Calculated properties

Q: What does Boltzmann equation in r2SCAN give for CsFeAl2F9 in C2/c, #15 (temperature: 300)?
A: The r2SCAN average phonon linewidth-to-frequency ratio at 300 K is 3.0 % and the fraction of the phonon thermal conductivity carried by interband tunneling at 300 K (r2SCAN BTE) is 29.39 %.